Within r2SCAN+D3(BJ), VMoS4 (space group Pm) (on the lattice of ZrMoS4) is found to have a lowest zone-centre optic mode frequency (negative when imaginary) of 149.0 cm⁻¹.

The (0001) surface of Ca2Co12P7 (space group P-6) (ending in CaCo6P4 over CaCo6P3) was studied in r2SCAN meta-GGA, where its WF equals 4.27 eV.

ordered Ca2Ge0.5Si0.5 (space group R-3m) was studied in r2SCAN shifted to the HSE06 gap, where its long-wavelength refractive index equals 3.17, its electronic dielectric constant equals 10.1, its refractive index at 589 nm equals 2.99, its zero-frequency electronic birefringence Δn(0) equals 0.000, its birefringence Δn at 589 nm equals 0.007 and its energy at which direct absorption first reaches 1 per micrometre equals 1.03 eV.

Ta substituting for Ti (next to 6 Ga, 2 Ti and 4 Zn) in Ti5Zn2Ga5 (space group C2/m) (10% Ta) was studied in r2SCAN+SOC, where its density of electronic states g(E) within roughly 0.4 eV on either side of the Fermi level equals 0.526 states/eV per atom.